Computed values

barium actinium platinum oxide BaAc₂PtO₅ [P4/mbm] by DFT (r2SCAN) => theoretical least direct gap with spin-orbit coupling 2.77 eV
intermetallic Y₁₁Co₄In₉ [Cmmm] by DFT (r2SCAN) => volume 23.9 Å³/atom
AgInSbS4 [Imma] by DFT (r2SCAN) (remark: has imaginary modes; without LO-TO splitting) => highest zone-center phonon 331 cm-1
MgHgS2 [I-42d] by SOGGA => volume 23.7 Å³/atom
KVO2(SO4)·H2O [P212121] by r²SCAN shifted to the HSE06 gap => refractive index at 589 nm (along a) 1.92, refractive index at 589 nm (along b) 1.87, refractive index at 589 nm (along c) 1.84
CdInPS [R3m], (112̄0) facet, top layer CdInPS, then CdInPS by r²SCAN+rVV10 => tensile surface stress averaged over directions 0.3 N/m
Ba₃AsN [Pnma] by r²SCAN+rVV10 => field gradient Vzz (As) -2.80 ×10²¹ V/m², field gradient's asymmetry (As) 1, quadrupole coupling size (As) 21.0 MHz, highest NQR line (As) 12.1 MHz, field gradient Vzz (N) 0.43 ×10²¹ V/m², field gradient's asymmetry (N) 0.30
vivianite-type Ni₃(PO₄)₂·8H₂O by r²SCAN+U+rVV10 => shear modulus 34 GPa, Young's modulus 85 GPa